Computed values

We ran MACE-MPA-0 (machine-learned potential) on Ca₃GaO in Pm3̄m and found that its E_form is -1.4 eV/atom.
When C₈H₂₀F₄O₄Te in P2₁ is calculated with r2SCAN+rVV10, the E_form is -0.6 eV/atom.
We ran r2SCAN+U on Na₅V₃F₁₄ in Cccm and found that its E_form is -3.1 eV/atom.
When Pb₂PoTe in R3̄m is calculated with r2SCAN+rVV10, the E_form is -0.4 eV/atom.